DFT results

| compound | symmetry | functional | remark | result |
|---|---|---|---|---|
| WO3 | P6 | r2SCAN+U | - | net moment 0.00 μB/formula unit |
| CoPtNi₂ | Pmmm | LAK | another spin order may be lower | total spin moment 3.97 μB/formula unit |
| KScZrO4 | P-421m | r2SCAN | - | net moment 0.00 μB/formula unit |
| RbMgVF₆ | Imma | r2SCAN | another spin order may be lower | net magnetic moment 2.00 μB/formula unit |
| Zr₃Mn₃Bi₂ | R32 | r2SCAN | another spin order may be lower | net magnetic moment per f.u. 7.64 Bohr magnetons |
| PbNi₂F₆ | R32 | r2SCAN | - | magnetic moment 0.00 μB/formula unit |
| Sr₃MgFe₂O₆ | P4/mmm | HSE06 | another spin order may be lower | total spin moment per formula unit 7.99 μB |
| Sb2Po3 | R-3m | r2SCAN+D4 | - | net moment per formula unit 0.00 μB |